Computed values

crystal, space group, functional, magnitude of CQ(Zr) [MHz], highest Zr NQR frequency [MHz], nickel electric field gradient (Vzz) [×10²¹ V/m²], electric field gradient asymmetry η at the nickel nucleus, magnitude of CQ(Ni) [MHz], highest Ni NQR frequency [MHz]
Hf2ZrNi4Bi2Sb2, I-42m, r²SCAN, 6.93, 2.08, -3.09, 0.31, 12.1, 6.15